DFT results

ZrTi2Si in I4/mmm, tetragonal / r2SCAN / conventional cell volume 286.9 Å³ / number of atoms in the cell 16